Simulation summary

Mg2MnSnO6 (space group R3); r2SCAN+U; avg. on-site spring constant k of Mg: 182 N/m; avg. on-site spring constant k of Mn: 429 N/m; avg. on-site spring constant k of Sn: 417 N/m; avg. on-site spring constant k of O: 225 N/m
ZrAgZnSn (space group Pmmm); DFT-r2SCAN; wavelength of the dip in R(λ): 670 nm; R at the reflectance dip: 47 %
CoB4O7 (space group Cmcm); r2SCAN+U; max. phonon frequency: 1324 cm⁻¹; ω_LO,max at Γ: 1324 cm⁻¹; centroid of the phonon DOS: 656 cm⁻¹; equivalent Debye temperature for the first phonon frequency moment: 1258 K; maximum phonon gap width Δω_max: 0 cm⁻¹; zero-point energy (ZPE): 122.0 meV/atom
Rb3 Sc2 Se6 Y1 (space group C2/m, monoclinic); r2SCAN+rVV10 shifted to the HSE06 gap; theoretical E_onset − E_g: 0.75 eV; threshold energy for direct absorption of 10 per micrometer: 3.30 eV; optical absorption coefficient for vertical transitions at a wavelength of 589 nm: 0.00 per μm; ideal solar cell efficiency η (thickness L = 0.5 μm, direct absorption): 2.1 %
ScPtSb(110) with a Zr₅Si₃(101̄0) overlayer; r2SCAN+rVV10; shortest nearest-neighbor distance across the interface: 2.74 angstrom; potential step due to the interface dipole: -0.271 eV
Ca4 Ge1 P4 (space group P4₂/nmc, tetragonal), vacant P site; DD-RSH-CAM (remark: further charges may be stable); (2+/+) thermodynamic transition level above the valence band edge: 0.12 eV; (2+/+) thermodynamic transition level below the conduction band edge: 0.85 eV
Ag2 F7 Mg1 Sc1 (space group Imm2, orthorhombic); DFT-r2SCAN; effective hole mass along the crystallographic c axis: 13 m₀; hole effective mass along a: 19 m₀; hole eff. mass (b direction): 39 m₀
β-MnB; DFT-r2SCAN; shortest B–B bond length: 1.80 angstrom; first-neighbor distance r(Mn–B): 2.16 angstrom